Compound & Symmetry & Theory & Result \\
\hline
Ga4AsP3 & P-43m & HSE06 + SOC & 900 K conductivity-to-relaxation-time ratio (undoped) 4e-05 ×10¹⁸ per Ω m s \\
2H-SnS2 & P-3m1 & LDA & V/N 21.4 Å³ per atom \\
rhombohedral Na$_4$Pu$_3$AsS$_8$ & R$\bar{3}$m, no. 166 & r²SCAN & closest As–S contact distance 2.65 Å; closest Pu–S contact distance 2.78 Å; closest Na–S contact distance 2.90 Å \\
orthorhombic Nb$_5$Cr & Cmmm, no. 65 & r²SCAN & calculated energy gap 0.00 eV \\